Computed values

r²SCAN+rVV10 predicts that Sn₃SbSe₂ (space group Pnma) has an EFG Vzz (Sb) of 12.2 ×10²¹ V/m², an asymmetry parameter of the electric field gradient at Sb of 0.28, a magnitude of the Sb quadrupole coupling constant of 160 MHz and a highest pure quadrupole resonance frequency of antimony of 47.4 MHz.

r²SCAN predicts that a self-trapped hole (STH) in Rb₂SbB₃O₈ (space group P2₁/c) has a self-trapping energy of 1.07 eV, a trap level above the valence band edge of 2.38 eV, a strain energy of the distorted lattice of 1.31 eV and a hopping energy barrier E_hop of 0.47 eV.

HSE06 + SOC gives hole carriers in NiLi₂O₂ (space group Immm) a peak τ-scaled power factor σS²/τ at 300 K of 23 ×10¹⁰ W/(m K² s), a peak τ-scaled power factor σS²/τ at 600 K of 47 ×10¹⁰ W/(m K² s) and a peak τ-scaled power factor σS²/τ at 900 K of 59 ×10¹⁰ W/(m K² s).

r²SCAN gives Ir₂Ru₃Nb₃ (space group Pmmm) a L* of 81, a redness (a*) of 1, a yellowness (b*) of -3 and a CIE 1976 a,b chroma of 3.

r²SCAN+rVV10 gives Np₂CeRb₂S₆ (space group C2/m) a cerium site moment of 0.64 Bohr magnetons and a neptunium site moment of 3.45 Bohr magnetons.

r²SCAN predicts that Mg₁₀SeSTe₈ (space group C222) has a reciprocal of the direction-averaged inverse hole effective mass of 0.533 m_0.

r²SCAN+U gives FeCuLa₂O₆ (space group R3̄) a vibrational Helmholtz energy A_vib at 50 K of 56 meV atom⁻¹, a vibrational Helmholtz energy A_vib at 100 K of 54 meV atom⁻¹, a vibrational Helmholtz energy A_vib at 200 K of 43 meV atom⁻¹, a vibrational Helmholtz energy A_vib at 298 K of 24 meV atom⁻¹, a vibrational Helmholtz energy A_vib at 600 K of -73 meV atom⁻¹ and a vibrational Helmholtz energy A_vib at 1000 K of -257 meV atom⁻¹.

r²SCAN predicts that FeCr₃V₄ (space group P4/mmm) has an intraband plasma frequency of 4.83 eV, a root-mean-square Fermi velocity of 4.23 ×10⁵ m/s, a product of resistivity and mean free path of 10.2 ×10⁻¹⁶ Ω m², a lowest plasma frequency ωp of 4.71 eV, a maximum plasma energy ħω_p of 5.06 eV and a resistivity scaling figure of merit ρλ for the best axis of 9.93 ×10⁻¹⁶ Ω m².

r²SCAN predicts that GaPdHf₄ (space group I422) has a bandwidth of hyperbolic dispersion of 0.00 eV and an avg. Im ε_inter for λ from 800 to 2500 nm of 55.

r²SCAN gives SnP₄O₁₂ (space group C2/c) an E above hull of 20 meV atom⁻¹, a cohesive energy of the solid of 5.16 eV/atom, a ρ of 3.27 g/cm^3 and a DFT+SOC formation energy of -2.167 eV/atom.

r²SCAN+U gives MgMn₂P₂O₈ (space group C2) a CBM effective mass of 0.52 m_0.

LDA (VWN) gives Pt2Si (space group I4/mmm) a density of states N(E) averaged over approximately EF ± 0.2 eV of 0.252 states/eV per atom and an average Fermi velocity of 10.44 10⁵ m/s.

r²SCAN gives the neutral point defect Pb_Sn in SnPb₃Se₃Te (space group Amm2) (32-atom supercell) a mean outward displacement of first-shell atoms from the defect site of 0.044 angstrom and a maximum atomic displacement in the host lattice of 0.049 angstrom.

r²SCAN gives GaZr₃ (space group Pm3̄n) a formation enthalpy of -0.3 eV/atom.

GGA-PBEsol gives Au₅Si (space group Amm2) a density of states N(E) averaged over approximately EF ± 0.2 eV of 0.311 states/eV per atom.

r²SCAN predicts that Pt₄TiZr₂Sb₄ (space group I4̄2m) has an E above hull of 4 meV atom⁻¹, a cohesive energy of the solid of 5.42 eV/atom, a ρ of 10.02 g/cm^3 and a DFT+SOC formation energy of -0.952 eV/atom.